Calculated properties

With PBEsol, we obtain for SrLi3AuSb2 (R3m) a unit cell volume (hexagonal axes) of 455.7 Å³ and a number of formula units Z of 3.

Calculations on SnCu3Ni3Li (Amm2) with PBEsol yield a unit cell volume (Z = 2) of 194.1 Å³.

Calculations on SrScAlTiO6 (Pc) with r2SCAN yield a unit cell volume of 212.0 Å³ and a number of formula units Z of 2.

With PET-OMat-S (machine-learned potential), we obtain for SnPdAg (Imm2) a volume of the conventional unit cell (Z = 2) of 112.0 Å³.

Calculations on C2H6S2 (P212121) with rVV10 yield a conventional cell volume (40 atoms) of 442.9 Å³ and a volume per atom of 11.07 Å³.

With r2SCAN+D3(BJ)-ATM, we obtain for C17H15NO4 (P1) a cell volume V (37 atoms) of 346.3 Å³.

With r2SCAN, we obtain for CuSrBaGe2Si (Fmmm) a cell volume (48 atoms) of 1195 Å³ and a volume per atom of 24.89 Å³.

Calculations on Nb4CuSiSb2 (I4/mcm) with r2SCAN yield a conventional cell volume of 555.8 Å³ and a number of formula units Z of 4.

Calculations on NiNaO2 (C2/c) with r2SCAN yield a volume of the unit cell (16 atoms) of 155.4 Å³.

With LDA, we obtain for Na2Te (Fm-3m) a volume of the conventional unit cell of 359.6 Å³, a number of formula units Z of 4 and a volume per atom of 29.96 Å³.

Calculations on Ag2Mg2Ca (I4/mmm) with PET-MAD-S 1.6 (machine-learned potential) yield a cell volume of 232.5 Å³, a number of atoms in the cell of 10 and a volume per atom of 23.25 Å³.

With LDA, we obtain for CaSeO4 (I41/a) a unit cell volume (Z = 4) of 280.3 Å³.

Calculations on ZrNi5Al4 (P4/mmm) with EAM (force field) yield a cell volume V of 139.0 Å³, a number of formula units Z of 1 and a volume per atom of 13.90 Å³.

With r2SCAN, we obtain for USb2O6 (P-3m1) a unit cell volume (9 atoms) of 118.9 Å³.

With PBE, we obtain for Mo3W3B2P2 (Amm2) a unit-cell volume (20 atoms) of 260.6 Å³.

Calculations on InAlSiGeO7 (P1) with MACE-MPA-0 (machine-learned potential) yield a volume of the conventional unit cell of 126.4 Å³ and a number of atoms in the cell of 11.

Calculations on Cd4MgS5 (R3m) with MACE-MPA-0 (machine-learned potential) yield a volume of the unit cell (hexagonal axes) of 769.5 Å³, a number of formula units Z of 3 and a volume per atom of 25.65 Å³.

With MACE-MPA-0 (machine-learned potential), we obtain for CuCo3 (I4/mmm) a unit cell volume of 89.57 Å³, a number of atoms in the cell of 8 and a volume per atom of 11.20 Å³.

Calculations on Cu3Ti2Hf2 (P6/mmm) with r2SCAN yield a unit cell volume (Z = 1) of 109.5 Å³.

Calculations on GeBiSbSe4 (I-4m2) with MACE-MPA-0 (machine-learned potential) yield a unit cell volume of 381.0 Å³ and a number of formula units Z of 2.

With AM05, we obtain for AlGa5Sb6 (P3m1) a unit cell volume (Z = 1) of 350.1 Å³.

With HSE06, we obtain for MgCaSr2Cl8 (Immm) a cell volume of 705.2 Å³ and a number of atoms in the cell of 24.

With r2SCAN, we obtain for Al2PSb (P3m1) a unit cell volume of 98.90 Å³ and a number of atoms in the cell of 4.

Calculations on ZnAuNiY (R3m) with PBEsol yield a unit cell volume (hexagonal axes, 12 atoms) of 214.0 Å³.

With r2SCAN+rVV10, we obtain for Cr2Tl3SbSe6 (C2/m) a volume of the unit cell (Z = 2) of 591.8 Å³.

Calculations on rocksalt CaTe (Fm-3m) with revPBE yield a conventional cell volume (8 atoms) of 269.8 Å³.

With r2SCAN, we obtain for Na2SO3 (P21/c) a volume of the conventional unit cell (24 atoms) of 307.8 Å³ and a volume per atom of 12.82 Å³.

With r2SCAN, we obtain for Mn4LaSi2 (Cmmm) a unit cell volume (Z = 2) of 248.6 Å³.

With LDA, we obtain for TaBaO3 (Pm-3m) a unit cell volume of 66.73 Å³, a number of formula units Z of 1 and a volume per atom of 13.35 Å³.

With MACE-MPA-0 (machine-learned potential), we obtain for Co6Pd2Sn3Sb (Pmm2) a unit cell volume of 196.3 Å³ and a number of atoms in the cell of 12.

With r2SCAN+rVV10, we obtain for SnCd2SiAs4 (I-42m) a volume of the unit cell of 411.8 Å³ and a number of atoms in the cell of 16.

With r2SCAN, we obtain for CdBe71 (P-62m) a unit cell volume of 585.4 Å³, a number of formula units Z of 1 and a volume per atom of 8.130 Å³.